Simulation summary

crystal & space group & theory & me* [m_e] & measured \\
\hline
InCdRbP₂ & C2/m & r²SCAN+rVV10 & 0.18 & - \\
silicon(IV) oxide & I4/mcm & r2SCAN meta-GGA & 0.63 & SiO2 (amorphous): electron mass = 0.5 m_e (film, tunnelling effective mass, thermally grown thin oxide, Fowler-Nordheim tunnelling) \\
Y₂PrTl₃Te₆ & C2/m & r²SCAN+rVV10 & 0.62 & - \\
GaScBr₆ & Fm3̄m & MS2 & 0.24 & - \\